DFT results

r2SCAN run on Mo in place of Pt at the interface of PtSi(001) on Si(001), 0.84×10¹⁴ per cm² (remark: an idealized interface; this method failed its lab check) finished: E_seg (relative to bulk PtSi) = 0.26 eV
r2SCAN run on O as an interstitial at the interface of NiSi2(110) on Si(110), 0.8×10¹⁴ per cm² (remark: an idealized interface; this method failed its lab check) finished: E(impurity at interface) − E(impurity in bulk Si) = -0.04 eV, E_seg (relative to bulk NiSi₂) = -1.49 eV, n-SBH shift relative to the undoped interface = -0.02 eV
HSE06 run on type-B CoSi₂(111)/Si(111) interface with Al substituted for Si, areal density 1.95 × 10¹⁴ cm⁻² (remark: the contact is strongly strained; an idealized interface; the same calculation in r2SCAN failed its lab check) finished: E(impurity at interface) − E(impurity in bulk Si) = -1.66 eV, E_seg (relative to bulk CoSi₂) = -0.53 eV, partitioning energy (bulk CoSi₂ minus bulk Si) = -1.13 eV
HSE06 run on C in place of As or P at the interface of In0.5Ga0.5As on InP(001), 1.43×10¹⁴ per cm² finished: E_seg (relative to bulk InP) = -0.26 eV, E_seg (relative to bulk In₀.₅Ga₀.₅As) = 0.09 eV, energy of partitioning from InP into In₀.₅Ga₀.₅As = -0.35 eV
HSE06 run on In_Si substitutional impurity at the TiSi(111)∥Si(001) interface, areal density 1.12 × 10¹⁴ cm⁻² (remark: a nearly equal site gives another shift; the reference site may not be converged; an idealized interface; the same calculation in r2SCAN failed its lab check) finished: E(impurity at interface) − E(impurity in bulk Si) = -1.30 eV, E_seg (relative to bulk TiSi) = -1.97 eV, partitioning energy (bulk TiSi minus bulk Si) = 0.67 eV
HSE06 run on interstitial Cu at the InAs/GaSb(001) interface, areal density 1.33 × 10¹⁴ cm⁻² finished: E_seg (relative to bulk GaSb) = -0.14 eV, E_seg (relative to bulk InAs) = 0.00 eV, energy of partitioning from GaSb into InAs = -0.14 eV
HSE06 run on Sn in place of Si at the interface of CoSi2(001) on Si(001), sevenfold, 1.69×10¹⁴ per cm² (remark: the contact is strongly strained; a lone dopant may differ; an idealized interface; the same calculation in r2SCAN failed its lab check) finished: E(impurity at interface) − E(impurity in bulk Si) = -0.23 eV, E_seg (relative to bulk CoSi₂) = -1.02 eV, partitioning energy (bulk CoSi₂ minus bulk Si) = 0.78 eV
HSE06 run on interstitial Cu at the Al₀.₂₅Ga₀.₇₅N/GaN(0001) interface, areal density 2.85 × 10¹⁴ cm⁻² finished: E_seg (relative to bulk GaN) = -0.06 eV, E_seg (relative to bulk Al₀.₂₅Ga₀.₇₅N) = -0.05 eV, energy of partitioning from GaN into Al₀.₂₅Ga₀.₇₅N = -0.01 eV
HSE06 run on P_Si substitutional impurity at the ZrSi₂(010)∥Si(001) interface, areal density 1.69 × 10¹⁴ cm⁻² (remark: the contact is strongly strained; an idealized interface; the same calculation in r2SCAN failed its lab check) finished: E(impurity at interface) − E(impurity in bulk Si) = -0.71 eV, E_seg (relative to bulk ZrSi₂) = 0.00 eV, partitioning energy (bulk ZrSi₂ minus bulk Si) = -0.71 eV